Computed values

When Si2ON2 (Cmc2_1, orthorhombic) is calculated with r2SCAN+rVV10, the net magnetic moment per formula unit is 0.00 μB. When Na3B2Cl9 (P-1, triclinic) is calculated with r2SCAN+rVV10, the net moment per formula unit is 0.00 μB. We ran DFT-r2SCAN on Hf3Pb2C2 (P-6m2) and found that its net moment is 0.00 μB per formula unit. We ran DFT (LDA) on CoCuPt8 (Cmmm, orthorhombic) (remark: another spin order may be lower) and found that its net moment is 2.77 μB per formula unit. When AmS2 (P2_1/m, monoclinic) is calculated with PBEsol+SOC (remark: not the ground state), the net magnetic moment is 0.00 μB/formula unit. We ran r2SCAN+rVV10 on Cs2InGaCl6 (Fm-3m) and found that its total spin moment is 0.00 μB per formula unit. When Be2WSiN4 (R3m, rhombohedral) is calculated with DFT-r2SCAN, the net moment per formula unit is 0.00 μB. We ran DFT-HSE06 on NaZnSb (P-6m2) and found that its net moment per formula unit is 0.00 μB. We ran DFT-PBE on Fe3Ni2 (C2/m) and found that its net magnetic moment per formula unit is 9.09 μB. When CaThSi2 (Pmmn, orthorhombic) is calculated with r2SCAN+rVV10, the total magnetic moment per formula unit is 0.00 μB. We ran r2SCAN+rVV10 on BiTeF (R3m) and found that its magnetic moment is 0.00 μB/formula unit. When TiTa3S6 (Cmcm, orthorhombic) is calculated with r2SCAN+rVV10 (remark: the magnetic order is undecided), the net moment per formula unit is 0.08 μB.